We ran DFT-r2SCAN on YAu2ZnGa2 (P-3m1) and found that its free-carrier plasma energy without interband screening is 5.83 eV, its lowest principal unscreened plasma frequency is 4.96 eV, its lowest-energy plasmon is 13.80 eV, its Q_LSP (−ε′/ε″) at 633 nm is 0.45, its total solar absorptance of an opaque surface is 36 % and its visible transmittance T_vis at a film thickness of 10 nm is 31 %.
We ran DFT-r2SCAN on Sc2ZrO (Cmmm) and found that its free-carrier plasma energy without interband screening is 2.51 eV, its lowest principal unscreened plasma frequency is 1.66 eV, its lowest-energy plasmon is 14.09 eV, its Q_LSP (−ε′/ε″) at 633 nm is 0.04, its total solar absorptance of an opaque surface is 45 % and its visible transmittance T_vis at a film thickness of 10 nm is 30 %.
When Sr2InBiN (P4/mmm) is calculated with r2SCAN+rVV10, the free-carrier plasma energy without interband screening is 3.18 eV, the lowest principal unscreened plasma frequency is 2.07 eV, the lowest-energy plasmon is 1.14 eV, the interband absorption onset energy is 1.07 eV, the spectral width of the transmission window above the plasmon is 0.00 eV and the total solar absorptance of an opaque surface is 51 %.
When ScPtAuIn (F-43m) is calculated with DFT-r2SCAN, the free-carrier plasma energy without interband screening is 6.39 eV, the lowest-energy plasmon is 12.10 eV, the Q_LSP (−ε′/ε″) at 633 nm is 1.3, the total solar absorptance of an opaque surface is 32 %, the visible transmittance T_vis at a film thickness of 10 nm is 50 % and the avg. Im ε_inter for λ from 800 to 2500 nm is 37.
When Hf5Rh6In (Immm) is calculated with DFT-r2SCAN, the free-carrier plasma energy without interband screening is 3.42 eV, the lowest principal unscreened plasma frequency is 2.45 eV, the lowest-energy plasmon is 12.93 eV, the total solar absorptance of an opaque surface is 46 %, the visible transmittance T_vis at a film thickness of 10 nm is 36 % and the width of the hyperbolic region is 0.00 eV.
When LaYAgZn (P4mm) is calculated with DFT-r2SCAN, the free-carrier plasma energy without interband screening is 3.55 eV, the lowest principal unscreened plasma frequency is 3.29 eV, the lowest-energy plasmon is 11.56 eV, the Q_LSP (−ε′/ε″) at 633 nm is 0.30, the total solar absorptance of an opaque surface is 40 % and the visible transmittance T_vis at a film thickness of 10 nm is 33 %.
When CaPdAu (Imma) is calculated with DFT-r2SCAN, the free-carrier plasma energy without interband screening is 4.32 eV, the lowest principal unscreened plasma frequency is 3.94 eV, the lowest-energy plasmon is 8.67 eV, the Q_LSP (−ε′/ε″) at 633 nm is 0.67, the total solar absorptance of an opaque surface is 36 % and the visible transmittance T_vis at a film thickness of 10 nm is 31 %.
When Rh7Pt3 (C2/m) is calculated with DFT-r2SCAN, the free-carrier plasma energy without interband screening is 8.35 eV, the lowest principal unscreened plasma frequency is 7.91 eV, the lowest-energy plasmon is 8.55 eV, the Q_LSP (−ε′/ε″) at 633 nm is 1.2, the total solar absorptance of an opaque surface is 17 % and the visible transmittance T_vis at a film thickness of 10 nm is 12 %.
When Ca5Pd6Sn (Immm) is calculated with DFT-r2SCAN, the free-carrier plasma energy without interband screening is 3.85 eV, the lowest principal unscreened plasma frequency is 3.45 eV, the lowest-energy plasmon is 9.96 eV, the Q_LSP (−ε′/ε″) at 633 nm is 0.92, the total solar absorptance of an opaque surface is 33 % and the visible transmittance T_vis at a film thickness of 10 nm is 46 %.
We ran DFT-r2SCAN on SrNi3Au2 (P6/mmm) and found that its free-carrier plasma energy without interband screening is 4.09 eV, its lowest principal unscreened plasma frequency is 3.49 eV, its lowest-energy plasmon is 9.89 eV, its Q_LSP (−ε′/ε″) at 633 nm is 0.26, its total solar absorptance of an opaque surface is 41 % and its visible transmittance T_vis at a film thickness of 10 nm is 27 %.
We ran DFT-r2SCAN on Ru2AlSi (P4/mmm) and found that its free-carrier plasma energy without interband screening is 6.65 eV, its lowest-energy plasmon is 1.71 eV, its spectral width of the transmission window above the plasmon is 0.00 eV, its total solar absorptance of an opaque surface is 43 %, its visible transmittance T_vis at a film thickness of 10 nm is 50 % and its width of the hyperbolic region is 0.00 eV.
When YAg2GeSe4 (Cm) is calculated with DFT-r2SCAN, the free-carrier plasma energy without interband screening is 3.45 eV, the lowest principal unscreened plasma frequency is 1.88 eV, the lowest-energy plasmon is 15.74 eV, the total solar absorptance of an opaque surface is 64 %, the visible transmittance T_vis at a film thickness of 10 nm is 59 % and the width of the hyperbolic region is 0.29 eV.
When CrSiSe2F (P4/mmm) is calculated with DFT-r2SCAN, the free-carrier plasma energy without interband screening is 4.08 eV, the lowest principal unscreened plasma frequency is 2.66 eV, the lowest-energy plasmon is 16.50 eV, the Q_LSP (−ε′/ε″) at 633 nm is 0.29, the total solar absorptance of an opaque surface is 48 % and the visible transmittance T_vis at a film thickness of 10 nm is 65 %.
We ran DFT-r2SCAN on Ba3Pd6In5 (Immm) and found that its free-carrier plasma energy without interband screening is 3.63 eV, its lowest principal unscreened plasma frequency is 3.22 eV, its lowest-energy plasmon is 10.05 eV, its Q_LSP (−ε′/ε″) at 633 nm is 0.40, its total solar absorptance of an opaque surface is 38 % and its visible transmittance T_vis at a film thickness of 10 nm is 35 %.
We ran DFT-r2SCAN on CaMgAuZn (F-43m) and found that its free-carrier plasma energy without interband screening is 6.91 eV, its lowest-energy plasmon is 11.49 eV, its Q_LSP (−ε′/ε″) at 633 nm is 3.3, its total solar absorptance of an opaque surface is 16 %, its visible transmittance T_vis at a film thickness of 10 nm is 49 % and its avg. Im ε_inter for λ from 800 to 2500 nm is 38.
We ran DFT-r2SCAN on AlB2-type HoB2 and found that its free-carrier plasma energy without interband screening is 5.43 eV, its lowest principal unscreened plasma frequency is 5.07 eV, its lowest-energy plasmon is 1.35 eV, its spectral width of the transmission window above the plasmon is 0.00 eV, its total solar absorptance of an opaque surface is 53 % and its visible transmittance T_vis at a film thickness of 10 nm is 49 %.